First-principles data

## CaPb$_3$Ru$_4$O$_{14}$ (R-3m, No. 166)
r²SCAN results
unit cell volume (hexagonal axes): 813.1 Å³
number of atoms in the cell: 66
volume per atom: 12.32 Å³

## Ca$_3$GaAs$_3$ (Pnma, No. 62)
r2SCAN+rVV10 results
cell volume: 677.9 Å³
number of atoms in the cell: 28